Computed values

According to PBEsol, Ba2MnTeO6 (Fm-3m) has a ν$_{VRH}$ of 0.369, a polycrystalline P-wave velocity of 5.223 km s⁻¹, a polycrystalline shear wave velocity of 2.378 km s⁻¹ and an elastic Debye temperature θ$_D$ of 334.2 K.

According to r2SCAN, the CaNiGa$_6$(001) surface (P4/mmm) (top layer a half layer of Ca, then Ga) has an E$_{surf}$ of 0.98 J/m^2.